Computed values

B3 CaSe | r2SCAN meta-GGA | electronic dielectric constant 3.65; vs measured: CaSe (rock-salt, Fm-3m): electronic permittivity = 5.1
BaBr2F8 (I-4) | r2SCAN meta-GGA | electronic dielectric constant 2.53 | ε_ionic 6.43 | refractive index (RI) 1.59 | double refraction 0.106 | sub-bandgap reflectance 0.052 | α_e 15.1 Å³ per formula unit